According to HSE06, KBaInSb2 (space group Ima2) has a ΔH$_{f}$ of -0.74 eV/atom.
At the r²SCAN level, KCd$_{6}$(P$_{3}$O$_{10}$)(P$_{2}$O$_{7}$)$_{2}$ (space group P2$_{1}$/m) shows a ΔH$_{f}$ of -2.18 eV/atom.